Compound, Space group, Functional, Result
NaCl-type DyS, -, r²SCAN, unit cell volume (8 atoms) 166.6 Å³
calcite-type ScBO3, "R-3c, #167", WC, "cell volume V (hexagonal axes, 30 atoms) 298.0 Å³"
Ba2ZnH6 (barium zinc hydride), "P-3m1, #164", SevenNet-0 (machine-learned potential), cell volume V (9 atoms) 125.7 Å³
Nb-Mn-Ni-Ga compound NbMnNiGa, "F-43m, #216", LDA, volume of the conventional unit cell 201.2 Å³; number of formula units Z 4